Computed values

BiNiLa<sub>2</sub> (Pnma) by r2SCAN+rVV10 → ρλ product along the least favorable axis 398 ×10⁻¹⁶ Ω m²
ScYN<sub>2</sub> (10-17) surface (R-3m), outermost layer a half layer of Sc, subsurface N, from the bulk band edges by DFT-r2SCAN → surface IP 2.93 eV
La2Y3Mg2 (Cmmm) by DFT-r2SCAN → avg. Bader charge (La) 0.25 e, avg. Bader charge (Mg) -0.83 e
VP4O12 (C2/c) by r2SCAN+U → distance to the convex hull 38 meV/atom, crystallographic density D<sub>x</sub> 2.94 g cm⁻³